Computed values

crystal, symmetry, case, theory, remark, result, experiment
Sc2PtGe2, C2/m, -, DFT (r2SCAN), -, total spin moment M_spin with spin–orbit coupling (SOC) 0.21 μB per formula unit, -
tantalum trialuminide/zirconia gate stack, -, -, r2SCAN with HSE06 band edges, a learned potential made the glass; doubtful, Schottky barrier Φ_p 4.26 eV, -
molybdenum phosphide, I4_1md, -, DFT (r2SCAN), -, ρ 7.293 g/cm3; mean nearest-neighbour distance 2.450 angstrom; lattice parameter a 3.211 angstrom; cell parameter along the c axis 11.21 angstrom; mean distance d_avg of the 6 nearest atoms from the Mo site 2.458 angstrom, MoP (P-6m2): density = 7.5 g/cm³
LaYCu2O2Te2, P4mm, -, DFT (r2SCAN), -, distance to the convex hull 38 meV per atom; energy of cohesion 5.30 eV per atom; ρ 6.82 g/cm3; formation energy E_f calculated with spin–orbit coupling (SOC) -2.033 eV per atom, -
monolayer ZrNCl on Hf(0001), -, -, r2SCAN+rVV10 with HSE06 band edges, "the sheet didn't stay whole; this method failed a lab check: a barrier's change between two contacts, against spectra", Schottky barrier Φ_n -0.271 eV; Schottky barrier Φ_p 3.15 eV, -
Nb-Co-Ni-Ga compound NbCoNiGa, F-43m, -, DFT (r2SCAN), -, d ln μ/d ln V of the magnetic moment μ 0.99, -
M-type lutetium tantalate, -, lutetium on the tantalum site (Lu_Ta), r2SCAN with HSE06 band edges, further charges may be stable, ε(-/2-) − E_v 1.58 eV; E_c − ε(-/2-) 4.14 eV, -
C17H14ClN3O4, C2/c, -, r2SCAN+rVV10, -, effective hole mass along the crystallographic c axis 3.7 m₀; hole effective mass perpendicular to the bc plane 32 m₀, -
calcium bismuth manganese oxide (CaBi2MnO6), R3, -, r2SCAN+U shifted to the HSE06 gap, -, refractive index for 589 nm light polarised normal to the c axis 2.61; c-axis refractive index at 589 nm 2.52, -
Li-Zr-Ni-Ga compound LiZrNiGa, F-43m, -, r2SCAN shifted to the HSE06 gap, -, static refractive index n(0) 4.46; electronic part of the relative permittivity (ε_el) 19.9; refractive index n (λ = 589 nm) 4.40; optical absorption edge at 1 μm⁻¹ (direct transitions only) 1.53 eV; calculated blueshift of the absorption onset from the bandgap 0.39 eV; optical absorption edge at 10 μm⁻¹ (direct transitions only) 1.68 eV, -
Zn3Sb2P4, P21, -, r2SCAN+rVV10, -, ρ 4.52 g/cm3; signed distance to the hull of all other phases (positive above) 50 meV per atom; energy of cohesion 2.94 eV per atom; Fermi-level density of states 0.09 per eV per atom, -
Ca2Ge3Cl2F12, P1, -, r2SCAN+rVV10, -, modulus of elasticity in shear 13 GPa; elastic modulus (E) 33 GPa, -